First-principles data

* Cs$_{5}$ClI$_{4}$ in Immm: DFT (PBEsol) cell volume V 1053 Å³, number of formula units Z 2, volume per atom 52.63 Å³
* La$_{6}$Mg$_{4}$BC in C2/m: DFT (PBEsol) cell volume (24 atoms) 660.7 Å³
* AlRbH$_{4}$ in I-4m2: DFT (PBE) conventional cell volume (12 atoms) 216.5 Å³
* IrReMoGe in F-43m: rev-vdW-DF2 volume of the unit cell 239.7 Å³, number of atoms in the cell 16, volume per atom 14.98 Å³
* Al$_{2}$GaIn$_{2}$Sb$_{5}$ in R3m: r2SCAN+D3(BJ)-ATM unit cell volume (hexagonal axes) 935.3 Å³, number of formula units Z 3, volume per atom 31.18 Å³
* ScLu$_{3}$Ca$_{2}$O$_{8}$ in Cm: MACE-MPA-0 (machine-learned potential) volume of the conventional unit cell 366.5 Å³, number of formula units Z 2
* BeZn$_{2}$O$_{3}$ in Cmc2$_{1}$: hybrid DFT (HSE06) cell volume 237.4 Å³, number of formula units Z 4
* Sr4Fe2Ru2O11 in I4/mmm: r2SCAN+U conventional cell volume (38 atoms) 489.1 Å³, volume per atom 12.87 Å³
* Ba3SiSe2S2O in Cm: r2SCAN+D3(BJ)-ATM unit cell volume 521.5 Å³, number of atoms in the cell 18
* AlGaN$_{2}$ in Cm: SevenNet-l3i5 (machine-learned potential) unit-cell volume 178.6 Å³, number of formula units Z 4, volume per atom 11.16 Å³
* tetragonal InAgS$_{2}$: WC volume of the unit cell (Z = 4) 387.1 Å³
* InAgS in Ima2: r2SCAN+D3(BJ) unit cell volume 591.5 Å³, number of atoms in the cell 24